Computed values

According to r²SCAN, LaPtSnSi [#11] has a La 5d partial density of states at the Fermi level per eV per La atom of 0.48, a La 4f partial density of states at the Fermi level per eV per La atom of 0.10, a Pt 5d partial density of states at the Fermi level per eV per Pt atom of 0.15, a Sn 5s partial density of states at the Fermi level per eV per Sn atom of 0.029, a Sn 5p partial density of states at the Fermi level per eV per Sn atom of 0.30 and a Si 3p partial density of states at the Fermi level per eV per Si atom of 0.20.